Calculated properties

crystal, symmetry, case, functional, result
Sc6WO12, R-3, Sc_W, r²SCAN with HSE06 band edges, unpaired-spin count for q = +1 0.00; unpaired-spin count for q = 0 1; unpaired-spin count for q = -1 0.00; unpaired-spin count for q = -3 0.00
Fe2PtPd3Ir2, Pmmm, -, vdW-DF-C09, net spin moment 1.00 Bohr magnetons per atom
Zr4RhAg, Cmmm, -, r²SCAN, electronic DOS in a window of about ±0.4 eV centered on the Fermi energy 0.602 states/eV per atom
KIn(C2O4)2·4H2O, I4_1/a, -, r²SCAN+rVV10, convex hull distance ΔE_hull 38 meV/atom; cohesive energy per atom 4.66 eV atom⁻¹; density 2.51 g cm⁻³
Nb5CuSn3, P6_3/mcm, -, r²SCAN, "ħω_p (intraband, unscreened) 2.53 eV; minimum unscreened plasma energy over polarizations 2.33 eV; lowest bulk plasmon energy 17.99 eV; solar absorptivity of the opaque material 44 %; visible light transmission (VLT) through a 10 nm film 25 %; width of the hyperbolic region 0.00 eV"
WRh6Pt2, C2/m, -, r²SCAN, N(EF) with SOC 0.95 per eV per atom; cohesive energy Ec including the spin-orbit interaction 5.65 eV atom⁻¹
NiAu2Sn4, R-3m, -, HSE, electronic DOS in a window of about ±0.2 eV centered on the Fermi energy 0.358 states/eV per atom
CaScNi2As2, P-3m1, in the CaYNi2As2 lattice, GGA-PBEsol, ρ0λ along c 81.28 10⁻¹⁶ Ω m²
Fm-3m NaF(100) on F-43m BeSe(100), -, -, r²SCAN+rVV10 with HSE06 band edges, VBO (NaF relative to BeSe) -5.92 eV; CBO (NaF relative to BeSe) -0.423 eV
SrPd3Hf4O12, Im-3, -, r²SCAN, convex hull distance ΔE_hull 83 meV/atom; cohesive energy per atom 6.40 eV atom⁻¹; density 9.02 g cm⁻³; formation energy E_f calculated with spin–orbit coupling (SOC) -2.720 eV atom⁻¹
Sn27O52, P2/m, "gap: G0W0, wavelength: 589, thickness: 500", "r²SCAN with independent particles and G0W0's gap, at long wavelengths", independent-particle refractive index in the long-wavelength limit 1.91; long-wavelength birefringence in the independent-particle approximation 0.116
Ti3MoRu2, P4/mmm, -, GAM, C33 337.4 GPa; C44 103.2 GPa; polycrystalline Poisson's ratio ν (Hill average) 0.267; vL (polycrystal) 6.338 km/s; vt (polycrystal) 3.576 km/s; Debye temperature from elastic constants 480.1 K